Computed values

Fe$_2$PBr (P4mm), nanosheet, N = 4 layers
functional: rev-vdW-DF2
cleavage energy: 0.54 J/m2

Ta$_2$GeC (P6$_3$/mmc)
functional: r²SCAN, from the Fermi surface
mean plasma frequency: 4.74 eV